Task: estimate the DFT-r2SCAN result for Ti6PtGa (space group Pm-3).
Answer: field gradient Vzz (Ti) -3.97 ×10²¹ V/m², field gradient's asymmetry (Ti) 0.87, quadrupole coupling size (Ti) 23.7 MHz, highest NQR line (Ti) 4.66 MHz, field gradient Vzz (Pt) 0.00 ×10²¹ V/m² and field gradient Vzz (Ga) 0.00 ×10²¹ V/m²